First-principles data

r²SCAN predicts that YSbS in I4/mmm has a CIELAB lightness L* of 67, an a* coordinate in CIELAB color space of 3, a CIE 1976 b* coordinate of -4 and a C* of 5.
r²SCAN predicts that a-Zr$_{36}$Cu$_{25}$Al$_{21}$Ta$_{18}$ (remark: a learned potential made the glass) has a material density of 8.070 g/cm^3, an average CN of 12.293, a mean bond distance of 2.932 Å and a formation energy relative to the pure elements of -0.106 eV/atom.